Calculated properties

r2SCAN predicts that iron dissolved at low concentration in V3B2 in P4/mbm, #127 (remark: it replaces V) has a heat of solution at saturation of 0.39 eV, a change of volume of -2.2 Å³ per solute atom and a solute moment of 2.0 μB.
r2SCAN predicts that Ca2ScPd4Sn3 in P-4m2, #115 has a formation energy of -0.77 eV per atom.
r²SCAN+D3(BJ) gives C2H6O6 in P21/c (at 3 GPa) an electron effective mass of 3.95 electron masses.
HSE06 gives Li15Mn4O(PO4)3P4 in P-42m, #111 a calculated least direct gap of 2.09 eV, a density of 2.64 g/cm³ and an energy above competing phases of 81 meV/atom.
r2SCAN predicts that YIr on InGaAs2(001) has an interface energy of -0.28 J/m².
r²SCAN+rVV10 predicts that In2GaBi2 in Ibam, #72 has a states at the Fermi level per eV per atom of its element (In 5s) of 0.12, a states at the Fermi level per eV per atom of its element (In 5p) of 0.25, a states at the Fermi level per eV per atom of its element (Ga 4s) of 0.12, a states at the Fermi level per eV per atom of its element (Ga 4p) of 0.27, a states at the Fermi level per eV per atom of its element (Bi 6s) of 0.039 and a states at the Fermi level per eV per atom of its element (Bi 6p) of 0.53.
r2SCAN predicts that Sr3Ir7Ga2 in R-3m, #166 has a states at the Fermi level of 0.40 per eV per atom.
r²SCAN+rVV10 predicts that P63/mmc AlTi4N3(0001) on R-3m NaRhO2(0001) (remark: this method failed a lab check: work of separation) has a work of separation of 0.93 J/m².
r2SCAN gives LiGdW2O8 in P2/c, #13 a hole mass (along b) of 2.5 m_e, a hole mass (at 21° from [10−1]) of 3.0 m_e and a hole mass (at 22° from [101]) of 12 m_e.
r2SCAN gives YZr3Al8 in P3m1, #156 a reflectance (450 nm) of 54 %, a reflectance (550 nm) of 55 %, a reflectance (633 nm) of 55 % and a reflectance (650 nm) of 55 %.
r2SCAN gives LiMgCo2Mn4S8 in P-42m, #111 a volume of 20.3 Å³ per atom.
PET-OMat-S (machine-learned potential) gives K2MnI6 in Fm-3m a bulk modulus of 10 GPa.
PBEsol gives AlIn3Ga4As6Sb2 in Pm, #6 (same cell size and shape as AlIn3Ga4P6Sb2) a calculated band gap of 0.00 eV.
MACE-MPA-0 (machine-learned potential) predicts that La2Pt8NiPd in P6/mmm, #191 has a transverse speed of sound in a polycrystal of 2.104 km/s and an elastic Debye temperature of 265.0 K.
r2SCAN gives ScF3 in R-3c, #167 an energy above hull of 0.0 meV/atom, a cohesive energy of 5.92 eV/atom and a density of 2.64 g/cm³. In the lab, it shows a density of 2.62 g/cm³. In the lab, ScF3 (Pm-3m) shows a cohesive energy of 5.86 eV per atom (heats of formation).
r²SCAN, for the best-conducting or the mean polarisation predicts that Pd5SnGe2 in I4/mcm (wavelength: 1240, thickness: 10) (remark: above a zero of ε1 at 3.27 eV that is too damped to count) has an energy of the lowest plasmon for the best-conducting or the mean polarisation of 16.12 eV.